[r2SCAN with HSE06 band edges] pre-perovskite PbTiO3 (I4/m), interstitial H, in the growth that favours it most (remark: further charges may be stable): defect formation enthalpy with the Fermi energy at midgap = 0.32 eV
[SCAN] cubic HgCr2S4 (Fd-3m): magnetic moment per atom = 0.86 μB per atom [measured: saturation moment per atom 0.764 μB (spinel)]
[DFT (r2SCAN)] rutile GeO2 (P42/mnm), antimony at the germanium position adjacent to an oxygen vacancy defect (remark: at or just beyond a band edge in HSE06): (0/+1) charge transition level above the VBM = 2.97 eV
[DFT (r2SCAN)] orthorhombic HfScRu (Pmma), 2/2 superlattice: mean atomic volume = 18.9 Å³/atom
[DFT (r2SCAN)] orthorhombic Y3Au4Ga4 (Immm): DOS at EF with SOC = 0.38 per eV per atom
[HSE06+D3] monoclinic C4H12Ag2N4O8Pt (P21/c), external pressure of 1 GPa: cell length a = 3.535 Å, b = 8.977 Å, lattice constant c = 19.98 Å, theoretical density = 3.491 g/cm^3, mean nearest-neighbor separation = 1.207 Å, smallest first-neighbour distance of hydrogen = 1.010 Å
[DFT (r2SCAN)] orthorhombic Ca2Ni2Ge (Fdd2) (remark: metallic, and in good metals electrons carry most of the heat): ratio of bulk to shear moduli (K/G) = 2.28, longitudinal acoustic velocity = 4.78 km s⁻¹, shear sound velocity = 2.51 km s⁻¹, Debye velocity = 2.81 km s⁻¹, θ_Debye = 313 K, κ_min = 0.76 W m⁻¹ K⁻¹
[r2SCAN+rVV10] tetragonal Cs2HfSBr4 (P4/mmm): magnetic moment per atom = 0.00 μB per atom
[SevenNet-0 (machine-learned potential)] monoclinic Pd3InSn (C2/m), (100) surface, slab thickness = 9.7 Å: specific surface energy = 0.72 J m-2
[DFT (r2SCAN)] Na3Sc3ZrS8 (R-3m): bandgap (r2SCAN, SOC not included) = 1.80 eV
[MACE-MPA-0 (machine-learned potential)] orthorhombic Ti2O (Cmcm): E_form = -1.83 eV per atom
[HSEsol] tetragonal RbSn2Br5 (I4/mcm): E_form = -1.11 eV per atom
[r2SCAN+rVV10] triclinic CsSbH2Cl8 (P-1), small electron polaron: self-trapping energy EST = 0.70 eV, trap level below the conduction band edge = 1.52 eV, lattice deformation energy = 0.82 eV
[DFT (r2SCAN)] wurtz-kesterite Li2CoSnS4: rms atomic displacement of lithium per Cartesian direction at 298 K = 0.145 Å, rms atomic displacement of cobalt per Cartesian direction at 298 K = 0.108 Å, rms atomic displacement of tin per Cartesian direction at 298 K = 0.103 Å, rms atomic displacement of sulfur per Cartesian direction at 298 K = 0.113 Å
[DFT (r2SCAN)] Mg4NiCu (P6222): L* = 88, CIE 1976 a* coordinate = 0.00, CIE b* = 0.00, chroma in the CIE L*a*b* colour space = 0.00
[rVV10] trigonal S (P3221), sheared by +1.2% between the [1-100] and [11-20] axes: lowest zone-center optical phonon frequency (negative if imaginary) = 19.01 cm-1
[DFT (r2SCAN)] In9B (Pmmn): mean atomic volume = 24.5 Å³/atom
[r2SCAN+U] monoclinic Ca3Mn2WO9 (P21/c): bulk elastic modulus = 160 GPa
[DFT (r2SCAN)] orthorhombic BaSrInSn (Amm2): density of states at the Fermi energy = 0.42 per eV per atom
[DFT (r2SCAN)] rhombohedral Y4CuAg2Al (R-3m): calculated bandgap energy = 0.00 eV
[DFT (r2SCAN)] monoclinic Na2NiTi6N9 (C2/m): mean atomic volume = 10.6 Å³/atom
[hybrid DFT (HSE06)] orthorhombic La2(SeO3)3 (Pnma), native oxygen interstitial (remark: further charges may be stable): (-2/0) charge transition level above the VBM = 2.94 eV, (-2/0) charge transition level below the CBM = 2.11 eV
[r2SCAN and r2SCAN+rVV10] orthorhombic Rb2S5 (P212121): static relative permittivity = 6.2
[hybrid DFT (HSE06)] C12H24MgO2 (P-1), (001) surface, ending in H2C over 3 H, from the bulk band edges: valence band maximum below the vacuum level = 4.39 eV
[DFT (r2SCAN)] monoclinic BaAu4Al (C2/m): DOS at EF with SOC = 0.31 per eV per atom
[r2SCAN+rVV10] triclinic KGeSe3 (P-1): electron effective mass for density of states calculations = 0.98 m₀, effective density of states for electrons at T = 300 K = 2.4e+19 per cm³, energy separation to the next conduction band = 0.36 eV, mh = 1.3 m₀, m*_DOS,h = 2.2 m₀, effective density of states at the valence band edge at 300 K = 8.2e+19 per cm³
[r2SCAN shifted to the HSE06 gap] Gd6IrO12 (R-3): calculated blueshift of the absorption onset from the bandgap = 0.04 eV, E_onset (direct absorption, α = 10/μm) = 2.76 eV, absorption coefficient at 589 nm from direct transitions = 0.00 per μm, maximum theoretical PV efficiency for a 0.5-micrometer-thick absorber (direct absorption only) = 19.4 %
[DFT (PBEsol)] trigonal Hf2MoSiC4 (P3m1), +2.25% [1-100] uniaxial strain (remark: doubtful: the cells may differ in a second way, such as a distortion that only some of them made, so their differences needn't come from the stated change; without LO-TO splitting): ω_max(Γ) = 770 cm-1
[DFT (r2SCAN)] tetragonal Y5Sc4Rh4 (I4/m): Y 4d contribution to N(EF) in states per eV per Y atom = 1.08, Sc 3d contribution to N(EF) in states per eV per Sc atom = 0.96, Rh 4d contribution to N(EF) in states per eV per Rh atom = 0.19
[DFT (r2SCAN)] tetragonal FeNi6As (P4/mmm): ρλ product along the least favorable axis = 13.1 ×10⁻¹⁶ Ω m², charge-current spin polarization Pj = 74 %
[DFT (r2SCAN)] orthorhombic Y4AlSbS9 (Aea2): effective mass of holes in the b direction = 3.1 m₀, a-axis hole effective mass = 3.5 m₀, hole effective mass along the c axis = 12 m₀
[DFT-LDA] Fe4Ni (R-3m), (10-11) surface, 8.4 Å film (remark: doubtful: it includes the strain energy of another functional's geometry): specific surface energy = 3.10 J m-2